Calculated properties

Ni2ZnSi (space group P4/mmm)
functional: DFT (r2SCAN)
hyperbolic bandwidth: 0.00 eV
⟨ε2^inter⟩ (800–2500 nm): 25

Co₂P₂O₇ (space group P2₁/c)
functional: ωB97X
calculated electronic band gap: 10.19 eV